DFT results

cristobalite-like boron phosphate / diffusion Monte Carlo on cohesion (with LDA's fixed nodes, against r²SCAN) / DMC correction to the cohesive energy: -0.01 eV atom⁻¹
Magnéli phase O11Ti6, F on the O site (FO) (site 1 of 11), 1 in every 22 substituted / r2SCAN meta-GGA / unit-cell edge length a: 5.586 Å / unit cell dimension b: 7.165 Å / lattice constant c: 9.707 Å / average of the 4 shortest interatomic distances from the doping site: 2.210 Å / per-atom volume change ΔV/V0: 0.930 %